Simulation summary

crystal & symmetry & theory & remark & result \\
\hline
TiCu$_{2}$Pt & P4/mmm & r2SCAN meta-GGA & another spin order may be lower & total magnetic moment 1.07 μB per formula unit \\
CoMg$_{5}$O$_{6}$ & P3m1 & DFT-LDA & another spin order may be lower & total spin moment per formula unit 3.00 μB \\
ZrSb & Cmcm & r2SCAN meta-GGA & the magnetic order is undecided & magnetic moment 0.1 μB/formula unit \\
AgHg$_{2}$InTe$_{4}$ & I$\bar{4}$ & HSEsol & - & magnetic moment per formula unit 0.00 μB \\
NiSi$_{3}$P$_{4}$ & P$\bar{4}$3m & GGA-PBE & - & total magnetic moment 0.00 μB per formula unit \\
CrSb$_{2}$O$_{6}$ & P4$_{2}$/mnm & r2SCAN meta-GGA & another spin order may be lower & net magnetic moment 3.08 μB/formula unit \\
tetragonal FeTe & P4/nmm & DFT-LDA & other calculations of this phase find no net moment & net moment per formula unit 1.93 μB \\
OsGa3 & P42/mnm & GGA-PBE & - & total spin moment 0.00 μB/formula unit \\
HfZrN & Pmn2$_{1}$ & r2SCAN meta-GGA & - & magnetic moment 0.00 μB/formula unit \\
GdRu$_{4}$Sn$_{6}$ & I$\bar{4}$2m & HSE06 hybrid DFT & other calculations of this phase find no net moment & net magnetic moment 7.18 μB per formula unit \\
ScBi$_{2}$RuO$_{6}$ & R3 & GGA-PBE & another spin order may be lower & total magnetic moment 1.0 μB per formula unit \\
η2-CuAl & C2/m & r2SCAN meta-GGA & - & net magnetic moment per f.u. 0.00 μB \\
Ca$_{3}$V$_{5}$O$_{12}$ & Ia$\bar{3}$d & r2SCAN meta-GGA & - & net magnetic moment per f.u. 7.0 μB \\
NdBeSi & P6$_{3}$/mmc & r2SCAN meta-GGA & 4f moments left out & net magnetic moment 0.00 μB per formula unit \\
GdAlH6 & R-3m & SCAN+rVV10 & other calculations of this phase find no net moment & total magnetic moment 7.00 μB/formula unit \\
K$_{2}$SrNb$_{6}$Cl$_{18}$ & R$\bar{3}$ & HSE06 hybrid DFT & - & net moment per formula unit 0.00 μB \\
Ca$_{3}$Co$_{2}$O$_{5}$ & Amm2 & r²SCAN+U & - & total spin moment per formula unit 0.00 μB \\
Mg$_{9}$Ag$_{11}$In$_{4}$ & Cmmm & r2SCAN meta-GGA & - & magnetic moment 0.00 μB per formula unit \\
Mn$_{3}$FeB$_{2}$C$_{2}$ & Pm & DFT-LDA & another spin order may be lower & net magnetic moment 6.09 μB per formula unit \\
Sr3Sc2O5Cl2 & Cmmm & HSE06 hybrid DFT & - & net magnetic moment 0.00 μB/formula unit \\
Bi$_{2}$HgTe$_{4}$ & P3m1 & r²SCAN+rVV10 & - & magnetic moment 0.00 μB/formula unit \\
CoIr$_{4}$Ga$_{5}$ & P4/mmm & r2SCAN meta-GGA & - & net magnetic moment 0.00 μB/formula unit \\
Y$_{2}$Ag & I4/mmm & r2SCAN meta-GGA & - & total magnetic moment 0.00 μB/formula unit \\
FeNi$_{2}$ & Cmcm & GGA-PBEsol & - & magnetic moment per formula unit 4.00 μB \\